DFT results

Within r²SCAN+rVV10, amorphous Ge45As17Se38 (remark: a learned potential made the glass; this method failed its lab check; its conductivities tend to be low) is found to have a Allen-Feldman thermal conductivity (100 K) of 0.183 W/(m K), a Allen-Feldman thermal conductivity (150 K) of 0.197 W/(m K), a Allen-Feldman thermal conductivity (200 K) of 0.203 W/(m K), a Allen-Feldman thermal conductivity (250 K) of 0.206 W/(m K), a Allen-Feldman thermal conductivity (400 K) of 0.210 W/(m K) and a Allen-Feldman thermal conductivity (500 K) of 0.211 W/(m K).
Within r²SCAN+rVV10, O-Bi glass (40 at.% Bi, balance O) (remark: a learned potential made the glass; this method failed its lab check; its conductivities tend to be low) is found to have a Allen-Feldman thermal conductivity (100 K) of 0.255 W/(m K), a Allen-Feldman thermal conductivity (150 K) of 0.335 W/(m K), a Allen-Feldman thermal conductivity (200 K) of 0.392 W/(m K), a Allen-Feldman thermal conductivity (250 K) of 0.430 W/(m K), a Allen-Feldman thermal conductivity (400 K) of 0.487 W/(m K) and a Allen-Feldman thermal conductivity (500 K) of 0.504 W/(m K).
La0.56Sr0.19Zr0.17Ti0.08O1.53 glass was studied in r²SCAN+rVV10 (remark: a learned potential made the glass; this method failed its lab check; its conductivities tend to be low), where its Allen-Feldman thermal conductivity (600 K) equals 0.829 W/(m K).
Within r²SCAN+rVV10, Zn0.5Ge0.3In0.2O1.4 glass (remark: a learned potential made the glass; this method failed its lab check; its conductivities tend to be low) is found to have a Allen-Feldman thermal conductivity (600 K) of 0.746 W/(m K).
Within r²SCAN+rVV10, amorphous Sb19Ge12Se41Te28 (remark: a learned potential made the glass; this method failed its lab check; its conductivities tend to be low) is found to have a Allen-Feldman thermal conductivity (600 K) of 0.133 W/(m K).
Pb0.46Ga0.4Te0.14O1.34 glass was studied in r²SCAN+rVV10 (remark: a learned potential made the glass; this method failed its lab check; its conductivities tend to be low), where its Allen-Feldman thermal conductivity (600 K) equals 0.434 W/(m K).
Within r²SCAN+rVV10, amorphous As9Se51Te40 (remark: a learned potential made the glass; this method failed its lab check; its conductivities tend to be low) is found to have a Allen-Feldman thermal conductivity (600 K) of 0.137 W/(m K).
Bi0.55Te0.45O1.72 glass was studied in r²SCAN+rVV10 (remark: a learned potential made the glass; this method failed its lab check; its conductivities tend to be low), where its Allen-Feldman thermal conductivity (100 K) equals 0.279 W/(m K), its Allen-Feldman thermal conductivity (150 K) equals 0.357 W/(m K), its Allen-Feldman thermal conductivity (200 K) equals 0.412 W/(m K), its Allen-Feldman thermal conductivity (250 K) equals 0.450 W/(m K), its Allen-Feldman thermal conductivity (400 K) equals 0.510 W/(m K) and its Allen-Feldman thermal conductivity (500 K) equals 0.529 W/(m K).
Al0.68Ti0.19Ba0.13O1.53 glass was studied in r²SCAN+rVV10 (remark: a learned potential made the glass; this method failed its lab check; its conductivities tend to be low), where its Allen-Feldman thermal conductivity (600 K) equals 1.27 W/(m K).
Within r²SCAN+rVV10, Ta0.76Si0.24O2.38 glass (remark: a learned potential made the glass; this method failed its lab check; its conductivities tend to be low) is found to have a Allen-Feldman thermal conductivity (100 K) of 0.327 W/(m K), a Allen-Feldman thermal conductivity (150 K) of 0.435 W/(m K), a Allen-Feldman thermal conductivity (200 K) of 0.511 W/(m K), a Allen-Feldman thermal conductivity (250 K) of 0.569 W/(m K), a Allen-Feldman thermal conductivity (400 K) of 0.676 W/(m K) and a Allen-Feldman thermal conductivity (500 K) of 0.715 W/(m K).
Zr0.5Ti0.3Bi0.2O1.9 glass was studied in r²SCAN+rVV10 (remark: a learned potential made the glass; this method failed its lab check; its conductivities tend to be low), where its Allen-Feldman thermal conductivity (600 K) equals 1.05 W/(m K).
amorphous Sb27Ga17Te50Se6 was studied in r²SCAN+rVV10 (remark: a learned potential made the glass; this method failed its lab check; its conductivities tend to be low), where its Allen-Feldman thermal conductivity (600 K) equals 0.150 W/(m K).
silicon lanthanum aluminum oxynitride glass (Si0.6La0.24Al0.16O0.57N0.82) was studied in r²SCAN+rVV10 (remark: a learned potential made the glass; this method failed its lab check; its conductivities tend to be low), where its Allen-Feldman thermal conductivity (100 K) equals 0.347 W/(m K), its Allen-Feldman thermal conductivity (150 K) equals 0.521 W/(m K), its Allen-Feldman thermal conductivity (200 K) equals 0.653 W/(m K), its Allen-Feldman thermal conductivity (250 K) equals 0.752 W/(m K), its Allen-Feldman thermal conductivity (400 K) equals 0.924 W/(m K) and its Allen-Feldman thermal conductivity (500 K) equals 0.984 W/(m K).
Within r²SCAN+rVV10, As0.3S0.26Ge0.24Se0.2 glass (remark: a learned potential made the glass; this method failed its lab check; its conductivities tend to be low) is found to have a Allen-Feldman thermal conductivity (100 K) of 0.141 W/(m K), a Allen-Feldman thermal conductivity (150 K) of 0.153 W/(m K), a Allen-Feldman thermal conductivity (200 K) of 0.158 W/(m K), a Allen-Feldman thermal conductivity (250 K) of 0.161 W/(m K), a Allen-Feldman thermal conductivity (400 K) of 0.164 W/(m K) and a Allen-Feldman thermal conductivity (500 K) of 0.165 W/(m K).
Within r²SCAN+rVV10, silicon-nitrogen-hydrogen glass (57 at.% Si, 17 at.% N and 26 at.% H, density 2.243 g/cm³) (remark: a learned potential made the glass; this method failed its lab check; its conductivities tend to be low) is found to have a Allen-Feldman thermal conductivity (100 K) of 0.354 W/(m K), a Allen-Feldman thermal conductivity (150 K) of 0.475 W/(m K), a Allen-Feldman thermal conductivity (200 K) of 0.551 W/(m K), a Allen-Feldman thermal conductivity (250 K) of 0.601 W/(m K), a Allen-Feldman thermal conductivity (400 K) of 0.675 W/(m K) and a Allen-Feldman thermal conductivity (500 K) of 0.698 W/(m K).
Within r²SCAN+rVV10, an amorphous solid of 20.0% As, 80.0% Se by atoms (remark: a learned potential made the glass; this method failed its lab check; its conductivities tend to be low) is found to have a Allen-Feldman thermal conductivity (600 K) of 0.140 W/(m K).
Within r²SCAN+rVV10, hafnium silicon zirconium oxynitride glass (Hf0.61Si0.24Zr0.15O1.381N0.413) (remark: a learned potential made the glass; this method failed its lab check; its conductivities tend to be low) is found to have a Allen-Feldman thermal conductivity (600 K) of 0.877 W/(m K).